Calculated properties

With DFT (r2SCAN), we obtain for monoclinic ordered Zn0.5Hg0.5S0.25Te0.75 (space group Cm) a unit cell volume of 474.3 Å³ and a number of atoms in the cell of 16.
With DFT-PBEsol, we obtain for orthorhombic AlIn2N3 (space group Imm2) a unit cell volume of 163.4 Å³, a number of atoms in the cell of 12 and a volume per atom of 13.61 Å³.
With DFT (r2SCAN), we obtain for tetragonal ordered Ge0.25Si0.75O2 (space group P-4) a unit cell volume (12 atoms) of 181.2 Å³.
With DFT (r2SCAN), we obtain for half-Heusler VCoGe a unit cell volume of 163.5 Å³ and a number of formula units Z of 4.
With PW91, we obtain for thortveitite-type In2Si2O7 a unit cell volume of 273.7 Å³, a number of atoms in the cell of 22 and a volume per atom of 12.44 Å³.
Calculations on orthorhombic RbPbBr3 (space group Pnma) with DFT-PBEsol yield a unit cell volume of 693.1 Å³ and a number of formula units Z of 4.
Calculations on hexagonal AlC8 (space group P6/mmm) with DFT (r2SCAN) yield a unit cell volume of 119.5 Å³ and a number of atoms in the cell of 9.
With EAM (force field), we obtain for monoclinic NiAl2 (space group C2/m) a unit cell volume (Z = 4) of 160.1 Å³ and a volume per atom of 13.34 Å³.
With DFT (r2SCAN), we obtain for orthorhombic PdPbS (space group Pca21) a unit cell volume of 249.7 Å³ and a number of formula units Z of 4.
Calculations on tetragonal Mg4AgIn5 (space group P4/mmm) with DFT (r2SCAN) yield a unit cell volume (Z = 1) of 221.4 Å³.
With PET-MAD-S 1.6+D3(BJ) (machine-learned potential), we obtain for In2Ga6Se7S (space group P3m1) a unit cell volume of 402.5 Å³ and a number of atoms in the cell of 16.
Calculations on corundum-type V2O3 with DFT-PBEsol (remark: doubtful) yield a unit cell volume (hexagonal axes, 30 atoms) of 280.9 Å³.
With DFT-PBEsol, we obtain for orthorhombic Sr2CaF6 (space group Immm) a unit cell volume (Z = 2) of 270.3 Å³.
With r2SCAN+D3(BJ)-ATM, we obtain for hexagonal Ca3PdIn3Sn2 (space group P-62m) a unit cell volume (9 atoms) of 224.3 Å³ and a volume per atom of 24.92 Å³.
Calculations on cubic PdAu (space group Fd-3m) with EAM (force field) yield a unit cell volume of 507.0 Å³, a number of formula units Z of 16 and a volume per atom of 15.84 Å³.
Calculations on tetragonal Ga4SbSe3 (space group I4/mmm) with MACE-MPA-0 (machine-learned potential) yield a unit cell volume of 349.4 Å³, a number of formula units Z of 2 and a volume per atom of 21.84 Å³.